DFT results

Formula, Symmetry, Case, Theory, Remark, Cleavage energy E_cl [J/m^2]
SnCuO2, P4mm, "sheet, 2 layers", rVV10, doubtful, 0.43
In2Te3, R-3m, "sheet, 2 layers", PBE+D3(BJ), -, 0.55
WMoTe4, Pm, "sheet, 2 layers", PBE+D3(BJ), -, 0.59
CrMn2O6, No. 64, "2D sheet, 1L", PBE+D3(BJ), -, 0.26
Pt2SSe3, Pm, "sheet, 2 layers", r2SCAN+rVV10, -, 0.38
Zr3TiSe8, Pmm2, "sheet, 2 layers", PET-OMAD-S+D3(BJ) (machine-learned potential), -, 0.77
ZnSnBr6, No. 146, "2D sheet, 2-layer stack", PBE+D3, -, 0.21
TiS2 (titanium disulphide), No. 164, "2D sheet, 4-layer stack", PBE+D3(BJ), -, 0.57
WSeTe, Pm, "sheet, 1 layer", PET-OMat-S+D3(BJ) (machine-learned potential), -, 0.57
YInSSe2, R3m, "sheet, 2 layers", PET-OMat-S+D3(BJ) (machine-learned potential), -, 0.37
In3GaTe2Se2, Cm, "sheet, 1 layer", PBE+D3(BJ), -, 0.28
α-zirconium nitride iodide, -, "2D sheet, 2-layer stack", DFT (LDA), -, 0.22